{"formula": "Al₁₅TaSb₁₂As₄", "sg": "R3m", "xc": "r2SCAN+rVV10", "largest atomic moment [μB]": 1.00, "magnetisation [T]": 0.00, "lead of parallel spins over the best other order [meV per magnetic atom]": -1}
{"formula": "Sm₂SCl₄", "sg": "C2/c", "xc": "r2SCAN", "electron Frohlich coupling": 4.24, "electron polaron binding [meV]": 134, "mean longitudinal polar phonon [meV]": 30}
{"formula": "In₂AuCu", "sg": "Amm2", "xc": "r2SCAN", "nearest neighbours (Cu–Au) [Å]": 2.64, "nearest neighbours (Cu–In) [Å]": 2.67, "nearest neighbours (Au–In) [Å]": 2.84}
{"formula": "In₃Y₇N₂", "sg": "Cmmm", "xc": "r2SCAN", "resistivity times mean free path along worst axis [×10⁻¹⁶ Ω m²]": 42.8}
{"formula": "C₄H₄BaO₆ (barium tartrate)", "sg": "P2₁2₁2₁", "xc": "r2SCAN+rVV10", "bulk modulus [GPa]": 44}
{"formula": "Ni₆Fe₅Si", "sg": "C2/m", "case": "neutral Vac(Fe) (next to 3 Fe, 8 Ni and 1 Si), pure-element reservoirs, 24-atom supercell", "xc": "PBEsol", "formation energy [eV]": 1.70}
{"formula": "C12H8B2I2", "sg": "C2/m", "xc": "r2SCAN+rVV10", "field gradient Vzz (B) [×10²¹ V/m²]": 3.58, "field gradient's asymmetry (B)": 1, "quadrupole coupling size (B) [MHz]": 3.51, "highest NQR line (B) [MHz]": 2.03, "field gradient Vzz (I) [×10²¹ V/m²]": 57.1, "field gradient's asymmetry (I)": 0.52}
{"formula": "La5PSe4", "sg": "I4/mmm", "xc": "r2SCAN+rVV10", "bulk modulus [GPa]": 76}
{"formula": "BaSbO₄B", "sg": "Pnma", "case": "F(O), 4c (0.41, 0.25, 0.58)", "xc": "HSE06", "transition level above valence band (+1/-1) [eV]": 3.18, "transition level below conduction band (+1/-1) [eV]": 1.66}
{"formula": "CdMg₂Cs₃F₉", "sg": "P3̄m1", "xc": "r2SCAN + spin-orbit coupling", "valence spin splitting [meV]": 0.00, "valence spin splitting coefficient α [eV Å]": 0.00, "conduction spin splitting [meV]": 0.00, "conduction spin splitting coefficient α [eV Å]": 0.00}
{"formula": "CrTlF₃", "sg": "P4/mbm", "xc": "r2SCAN+U shifted to the HSE06 gap", "computed onset above band gap [eV]": 0.22, "onset of direct absorption at 10 per μm [eV]": 3.17, "direct absorption at 589 nm [per μm]": 0.00, "efficiency of an ideal solar cell 0.5 μm thick by direct absorption [%]": 8.8}
{"formula": "VLiNaKS₄", "sg": "I4̄", "xc": "r2SCAN", "lowest optical phonon at the zone centre (negative if imaginary) [cm⁻¹]": 79.65, "mean electronic relative permittivity": 4.462, "long-wavelength refractive index (mean over directions)": 2.112}
{"formula": "Cu₃Pd₃Fe₂", "sg": "Immm", "xc": "r2SCAN", "elastic constant (C44) [GPa]": 59.4, "elastic constant (C55) [GPa]": 88.2, "elastic constant (C66) [GPa]": 102}
{"formula": "C₁₅H₁₅FN₂O₂", "sg": "P1̄", "xc": "HSE06", "computed band gap [eV]": 4.32}
{"formula": "VCrInF₆", "sg": "P312", "xc": "r2SCAN+U", "energy above hull [meV/atom]": 43, "density [g/cm³]": 3.74}
{"formula": "ZnMgTe₂", "sg": "R3m", "xc": "r2SCAN + spin-orbit coupling", "undoped conductivity over relaxation time (a, 900 K) [×10¹⁸ per Ω m s]": 0.00018, "undoped conductivity over relaxation time (c, 900 K) [×10¹⁸ per Ω m s]": 9e-05}